First-principles data

r²SCAN with HSE06 band edges predicts that ZrB2 on Si(001) (remark: this method failed its lab check) has a φ<sub>Bn</sub> of 0.42 eV and a φ<sub>Bp</sub> of 0.70 eV.
r²SCAN+rVV10 with HSE06 band edges predicts that SrRuO<sub>3</sub>(010) [Pnma]/BaMoO<sub>4</sub>(001) [I4<sub>1</sub>/a] (remark: this method failed a lab check: a barrier's change between two metals on one substrate) has a φ<sub>Bn</sub> of 1.53 eV and a φ<sub>Bp</sub> of 4.00 eV.
r²SCAN+rVV10 with HSE06 band edges gives ML MoSi<sub>2</sub>N<sub>4</sub> supported on W(111) (remark: this method failed a lab check: a barrier's change between two contacts, against spectra) a φ<sub>Bn</sub> of 0.041 eV and a φ<sub>Bp</sub> of 2.336 eV.
r²SCAN with HSE06 band edges gives the TaPd<sub>2</sub>/4H-SiC(000-1) interface (remark: this method failed its lab check) a φ<sub>Bn</sub> of 1.24 eV and a φ<sub>Bp</sub> of 1.90 eV.
r²SCAN+rVV10 with HSE06 band edges predicts that Al(111) [Fm-3m]/Ba<sub>2</sub>ZnN<sub>2</sub>(110) [I4/mmm], fit 4 (remark: this method failed a lab check: a barrier's change between two metals on one substrate) has a φ<sub>Bn</sub> of 0.00164 eV and a φ<sub>Bp</sub> of 1.18 eV.
r²SCAN+rVV10 with HSE06 band edges gives a film of Ga(010) on BaO-terminated cubic perovskite-type BaZrO<sub>3</sub>(001) a φ<sub>Bn</sub> of 0.72 eV.
r²SCAN+rVV10 with HSE06 band edges predicts that Cu<sub>3</sub>Al(001) [Pmmn]/TeO<sub>2</sub>(101) [P4<sub>1</sub>2<sub>1</sub>2] (remark: this method failed a lab check: a barrier's change between two metals on one substrate) has a φ<sub>Bn</sub> of 1.32 eV and a φ<sub>Bp</sub> of 2.80 eV.
r²SCAN+rVV10 with HSE06 band edges predicts that P-3m1 ZrTe2(0001) on P21/c La2SiO5(10-1) (remark: this method failed a lab check: a barrier's change between two metals on one substrate) has a φ<sub>Bn</sub> of 4.36 eV and a φ<sub>Bp</sub> of 1.88 eV.
r²SCAN with HSE06 band edges gives YC2 on BP(001) (remark: this method failed its lab check) a φ<sub>Bn</sub> of 0.80 eV and a φ<sub>Bp</sub> of 1.15 eV.
r²SCAN with HSE06 band edges predicts that the Bi/GaN(0001) interface (remark: this method failed its lab check) has a φ<sub>Bn</sub> of 0.59 eV and a φ<sub>Bp</sub> of 2.56 eV.
r²SCAN with HSE06 band edges predicts that PtTe on 6H-SiC(000-1) (remark: this method failed its lab check) has a φ<sub>Bn</sub> of 1.36 eV and a φ<sub>Bp</sub> of 1.55 eV.
r²SCAN+rVV10 with HSE06 band edges gives ML WSe<sub>2</sub> supported on Sn(100) (remark: this method failed a lab check: a barrier's change between two contacts, against spectra) a φ<sub>Bn</sub> of 0.868 eV and a φ<sub>Bp</sub> of 0.881 eV.
r²SCAN+rVV10 with HSE06 band edges predicts that TiSi<sub>2</sub>(111) [Fddd]/MgF<sub>2</sub>(100) [P4<sub>2</sub>/mnm] (remark: this method failed a lab check: a barrier's change between two metals on one substrate) has a φ<sub>Bn</sub> of 2.73 eV and a φ<sub>Bp</sub> of 6.91 eV.
r²SCAN with HSE06 band edges gives the ScNi/6H-SiC(0001) interface (remark: this method failed its lab check) a φ<sub>Bn</sub> of 0.73 eV and a φ<sub>Bp</sub> of 2.18 eV.
r²SCAN+rVV10 with HSE06 band edges gives Au(100) [Fm-3m]/ScN(100) [Fm-3m] (remark: this method failed a lab check: a barrier's change between two metals on one substrate) a φ<sub>Bn</sub> of 0.295 eV and a φ<sub>Bp</sub> of 0.628 eV.
r²SCAN+rVV10 with HSE06 band edges predicts that Ti<sub>5</sub>Si<sub>4</sub>(001) [P4<sub>1</sub>2<sub>1</sub>2]/Sr<sub>4</sub>P<sub>2</sub>O(001) [I4/mmm] (remark: this method failed a lab check: a barrier's change between two metals on one substrate) has a φ<sub>Bn</sub> of 0.27 eV and a φ<sub>Bp</sub> of 1.64 eV.